Simulation summary

monoclinic FeP₂O₇ [C2/m, no. 12] by r2SCAN+U → me* (DOS) 19 m0, effective density of states in the conduction band at 300 K 2e+21 per cm³, energy distance to the next-lowest conduction band with the same spin orientation 0.04 eV, hole effective mass mh* 2.6 m0, density of states effective mass of holes 3.6 m0, effective density of states at the valence band edge at 300 K 1.7e+20 per cm³
orthorhombic Cs₂SrCdSb₂ [Pmc2₁, no. 26] by r2SCAN+rVV10 → me* (DOS) 0.32 m0, effective density of states in the conduction band at 300 K 4.5e+18 per cm³, energy offset of the second conduction band from the first 0.70 eV, hole effective mass mh* 0.52 m0, density of states effective mass of holes 0.65 m0, effective density of states at the valence band edge at 300 K 1.3e+19 per cm³